Zr6C2ON3 in C2/m, monoclinic / r2SCAN / colour CIELAB (L*) 88 / colour CIELAB (a*) -7 / colour CIELAB (b*) 36 / colour CIELAB (C*) 37
CaRuIrP2 in P3_221, trigonal / r2SCAN / colour CIELAB (L*) 74 / colour CIELAB (a*) -2 / colour CIELAB (b*) -1 / colour CIELAB (C*) 3
ordered Sr0.5Ca0.5Ag in P4/mmm, tetragonal / r2SCAN / colour CIELAB (L*) 78 / colour CIELAB (a*) -8 / colour CIELAB (b*) 0.00 / colour CIELAB (C*) 8
La3SbN in P4/mbm / r2SCAN+rVV10 / colour CIELAB (L*) 56 / colour CIELAB (a*) 31 / colour CIELAB (b*) -10 / colour CIELAB (C*) 32
Li4Ir2GaSi in P-4m2, tetragonal / r2SCAN / colour CIELAB (L*) 83 / colour CIELAB (a*) 1 / colour CIELAB (b*) 4 / colour CIELAB (C*) 4
Nb6CrGa in Pm-3, cubic / r2SCAN / colour CIELAB (L*) 83 / colour CIELAB (a*) 1 / colour CIELAB (b*) 2 / colour CIELAB (C*) 2
La2Pd3Al5 in Ibam, orthorhombic / r2SCAN / colour CIELAB (L*) 75 / colour CIELAB (a*) 3 / colour CIELAB (b*) 0.00 / colour CIELAB (C*) 3
PtCuAu3 in C2/c, monoclinic / r2SCAN / colour CIELAB (L*) 81 / colour CIELAB (a*) 0.00 / colour CIELAB (b*) 6 / colour CIELAB (C*) 6
Ca3Ni2Cu2As4 in P-3m1 / r2SCAN / colour CIELAB (L*) 63 / colour CIELAB (a*) 2 / colour CIELAB (b*) -6 / colour CIELAB (C*) 6
ThPt3Si in I4mm / r2SCAN / colour CIELAB (L*) 72 / colour CIELAB (a*) -5 / colour CIELAB (b*) -4 / colour CIELAB (C*) 6
Ru2RhPt in Pmma / r2SCAN / colour CIELAB (L*) 91 / colour CIELAB (a*) 0.00 / colour CIELAB (b*) 2 / colour CIELAB (C*) 2
ordered Y3SiTe1.5Se0.5 in C2/m, monoclinic / r2SCAN+rVV10 / colour CIELAB (L*) 64 / colour CIELAB (a*) 2 / colour CIELAB (b*) 2 / colour CIELAB (C*) 3